Simulation summary

| Formula | Symmetry | Case | Functional | Remark | Defect formation energy at mid-gap [eV] |
|---|---|---|---|---|---|
| Rb2Hg3S4 | Ibam | interstitial Hg, in the growth that favours it most | r2SCAN+rVV10 with HSE06 band edges | further charges may be stable | 1.68 |
| chalcopyrite CdSiAs2 | - | Si_{i} defect, in the growth that favours it most | r2SCAN with HSE06 band edges | - | 3.40 |
| wurtzite AlN | P63mc | interstitial Na, in the growth that favours it most | r2SCAN with HSE06 band edges | further charges may be stable | 4.61 |
| clinoenstatite (MgSiO3) | P21/c | P on Si's site, site 4e at 0.05 0.16 0.82, in the growth that favours it most | r2SCAN with HSE06 band edges | - | 0.55 |
| monoclinic GeS | P21/m | V_{S} defect, in the growth that favours it most | r2SCAN+rVV10 with HSE06 band edges | further charges may be stable; The perfect crystal gains by a distortion that a defect or a carrier set off in another calculation, so it is probably unstable at 0 K, and these numbers are for the undistorted form | 1.32 |
| monoclinic Sc2Se3 | C2/m | Zr_{Sc} defect, site 4g at 0 0.33 0, in the growth that favours it most | r2SCAN with HSE06 band edges | - | -0.38 |
| trigonal CaMg2As2 | P-3m1 | O_{As} defect, in the growth that favours it most | r2SCAN with HSE06 band edges | - | 1.69 |
| In3GaO6 | Ia-3 | O vacancy, in the growth that favours it most | r2SCAN with HSE06 band edges | further charges may be stable | -1.20 |